{"compound": "Ni2CuSn", "space_group": "Fm-3m", "method": "r2SCAN meta-GGA", "absorption of a small sphere in water (400 to 700 nm) [μm²/μm³]": 24, "absorption of a small sphere in water (700 to 1350 nm) [μm²/μm³]": 7.9}